{"formula": "PtCuAl2", "sg": "P-6m2", "xc": "PET-OMAD-S (machine-learned potential)", "unit cell volume (Z = 1) [Å³]": 56.63}
{"formula": "In2AlP3", "sg": "Imm2", "xc": "r²SCAN", "unit cell volume [Å³]": 286.1, "number of formula units Z": 2}
{"formula": "Hf2Ti2VN5", "sg": "I4/mmm", "xc": "GGA-PBEsol", "unit cell volume (20 atoms) [Å³]": 201.9, "volume per atom [Å³]": 10.10}
{"formula": "TaAuCoCd", "sg": "I-4m2", "xc": "GGA-PBEsol", "unit cell volume (Z = 2) [Å³]": 126.1}
{"formula": "Zn4MoN4", "sg": "Pmn21", "xc": "r²SCAN", "unit cell volume (36 atoms) [Å³]": 471.6}
{"formula": "La2NBi", "sg": "P4/nmm", "xc": "GGA-PBEsol", "unit cell volume [Å³]": 214.0, "number of formula units Z": 2}
{"formula": "Pd2NiSi4", "sg": "C2/m", "xc": "MACE-MPA-0 (machine-learned potential)", "unit cell volume [Å³]": 209.2, "number of formula units Z": 2}
{"formula": "ZrSiS4", "sg": "Cmmm", "xc": "SevenNet-l3i5 (machine-learned potential)", "unit cell volume (12 atoms) [Å³]": 246.8}
{"formula": "CsRbTe", "sg": "F-43m", "xc": "AFQMC", "unit cell volume [Å³]": 653.6, "number of atoms in the cell": 12, "volume per atom [Å³]": 54.47}
{"formula": "LiMg2In2", "sg": "R-3m", "xc": "r2SCAN+rVV10", "unit cell volume (hexagonal axes, 15 atoms) [Å³]": 328.5}
{"formula": "Sr5Ta4O15", "sg": "P-3m1", "xc": "r²SCAN", "unit cell volume [Å³]": 320.2, "number of formula units Z": 1, "volume per atom [Å³]": 13.34}
{"formula": "Ti2ReTc", "sg": "Fm-3m", "xc": "r²SCAN", "unit cell volume [Å³]": 237.8, "number of atoms in the cell": 16}
{"formula": "KMgN3O6", "sg": "R3", "xc": "SevenNet-0 (machine-learned potential)", "unit cell volume (hexagonal axes) [Å³]": 436.5, "number of atoms in the cell": 33}
{"formula": "Pb2ZrNbO6", "sg": "P4mm", "xc": "rVV10", "unit cell volume (Z = 1) [Å³]": 146.3}
{"formula": "Hg2ZnS3", "sg": "Cmc21", "xc": "r²SCAN", "unit cell volume [Å³]": 566.9, "number of formula units Z": 4}
{"formula": "SrCaMn2O6", "sg": "P4/mmm", "xc": "CHGNet 0.3.0 (machine-learned potential)", "remark": "not the ground state", "unit cell volume [Å³]": 113.2, "number of formula units Z": 1}